Simulation summary

## TaMoRu4Rh2 [P4/mmm]
PET-OMat-S (machine-learned potential) results
unit cell volume: 116.1 Å³
number of atoms in the cell: 8
volume per atom: 14.52 Å³

## Dy1 O1 P1 Zn1 [#166]
r²SCAN results
volume of the conventional unit cell (hexagonal axes): 392.6 Å³
number of formula units Z: 6
volume per atom: 16.36 Å³

## Ru4AlGe3 [P4/mmm]
r²SCAN results
cell volume V: 107.9 Å³
number of formula units Z: 1
volume per atom: 13.49 Å³

## HgIn2TaSe2 [P-6m2]
r²SCAN+rVV10 results
unit-cell volume (6 atoms): 145.1 Å³